Mn4CaGe6 in I-42m was studied in r²SCAN, where its nearest-neighbour Mn–Ge distance equals 2.38 Å and its nearest-neighbour Ca–Mn distance equals 3.25 Å. Within r²SCAN, BiGa3Au4La2 in P-4m2 is found to have a nearest-neighbour Au–Ga distance of 2.49 Å, a nearest-neighbour Au–Bi distance of 2.86 Å and a nearest-neighbour La–Au distance of 3.40 Å. Within r2SCAN+rVV10, Sr8CuN2 in C2/m is found to have a nearest-neighbour Sr–N distance of 2.36 Å and a nearest-neighbour Sr–Cu distance of 3.03 Å. C19H14Au2Cl2NP in P-1 was studied in r2SCAN+rVV10, where its nearest-neighbour H–C distance equals 1.08 Å, its nearest-neighbour N–C distance equals 1.16 Å, its C–C nearest-neighbor distance equals 1.39 Å, its nearest-neighbour C–P distance equals 1.80 Å, its nearest-neighbour Au–C distance equals 1.90 Å and its nearest-neighbour Au–P distance equals 2.23 Å.